DFT results

Crystal; Symmetry; Theory; Result
O4 Ta1 Ti1; P2/c; SevenNet-0 (machine-learned potential); unit cell volume (Z = 2) 137.0 Å³
anatase TiO2; I41/amd; rigid-ion Morse (force field); unit cell volume (12 atoms) 137.0 Å³
FeAsO4; I-4; r2SCAN+U; unit cell volume (Z = 2) 213.7 Å³
LaAgO2; R-3m; LDA; "unit cell volume (hexagonal axes) 221.1 Å³; number of formula units Z 3"
Al1 K2 Te4 Tl1; I-42m; PBEsol; "unit cell volume (16 atoms) 521.1 Å³; volume per atom 32.57 Å³"
hcp Rh; -; HSE06; "unit cell volume (2 atoms) 27.07 Å³; volume per atom 13.54 Å³"
LaTeSe2O; P4/nmm; SevenNet-0 (machine-learned potential); unit cell volume (Z = 2) 250.0 Å³
Mo1 Pd1 Ta2; P4/mmm; vdW-DF2; unit cell volume (Z = 1) 71.51 Å³